r²SCAN predicts that LuFeC (P4₂/mmc, no. 131) has a formation enthalpy of -0.27 eV per atom.
r²SCAN+SOC gives HfMo5Ge2 (P-4m2) a formation enthalpy of -0.21 eV per atom.
r²SCAN gives Co5Ru (Amm2) a formation enthalpy of 0.13 eV per atom.
PET-MAD (a learned potential that was trained on r²SCAN), at its own relaxed structure and not DFT's predicts that hexagonal ReB₂ has a formation enthalpy of -0.48 eV per atom.
MACE-MPA-0 (machine-learned potential) gives NiCu₃ (Pm3̄m, no. 221) a formation enthalpy of 0.01 eV per atom.
PBEsol predicts that LuMoN₃ (Cmcm, no. 63) has a formation enthalpy of -0.97 eV per atom.
r²SCAN gives Li₂YPaSe₄ (P2/m, no. 10) a formation enthalpy of -1.71 eV per atom.
MS2 predicts that Cd₃ZnS₃Se (P4/mmm, no. 123) (remark: doubtful: it includes the strain energy of another functional's geometry) has a formation enthalpy of -0.49 eV per atom.
rev-vdW-DF2 gives Co₂S (Cmcm, no. 63) a formation enthalpy of -0.28 eV per atom.
PET-MAD-S 1.6 (machine-learned potential) gives HfZrAg₈ (C2/m, no. 12) a formation enthalpy of -0.01 eV per atom.
r²SCAN predicts that InGa₅N₄ (P4̄m2, no. 115) has a formation enthalpy of -0.35 eV per atom.
r²SCAN gives CdVO₃ (Pnma, no. 62) a formation enthalpy of -2.13 eV per atom.
r²SCAN+rVV10 gives Cs₃Sb₂ (C2/c, no. 15) a formation enthalpy of -0.60 eV per atom.
RPBE predicts that CaWO₄ (I4₁/a, no. 88) has a formation enthalpy of -2.52 eV per atom. Experimentally, CaWO4 (I41/a) has a formation enthalpy of -392.5 kcal/mol (298 K).
r²SCAN predicts that Li₂MgH₄ (Cmmm, no. 65) has a formation enthalpy of -0.34 eV per atom.
MS1 gives NbIrSi (Pnma, no. 62) a formation enthalpy of -0.83 eV per atom.
r²SCAN+rVV10 gives Sr₂Rh₃AuBi₄ (P4̄m2, no. 115) a formation enthalpy of -0.44 eV per atom.
r²SCAN+SOC gives SrAgAl₅Ga (P4mm, no. 99) a formation enthalpy of -0.24 eV per atom.
PBEsol predicts that Pb3HgTe4 (C2/c) (P1 order with 42% unlike pairs) has a formation enthalpy of -0.27 eV per atom.
r²SCAN predicts that Ca₂LuRuO₆ (P2₁/c, no. 14) has a formation enthalpy of -2.74 eV per atom.
HSE06 predicts that Ti2GeO6 (I41/amd) has a formation enthalpy of -2.67 eV per atom.
r²SCAN predicts that Pd₄PtSe (C2/m, no. 12) has a formation enthalpy of -0.05 eV per atom.
r²SCAN gives Be₅Te₃Se₂ (I4̄m2, no. 119) a formation enthalpy of -0.62 eV per atom.
MS2 gives Mg2SeTe (P4/mmm) a formation enthalpy of -1.06 eV per atom.